Computed values

## CuGeMg [I4/mmm]
r²SCAN results
average Bader charge of Mg: 1.60 e
average Bader charge of Cu: -0.39 e
average Bader charge of Ge: -1.21 e

## Ag₂Au₃Cu₂ [Cmmm]
r²SCAN results
average Bader charge of Cu: 0.36 e
average Bader charge of Ag: 0.10 e
average Bader charge of Au: -0.31 e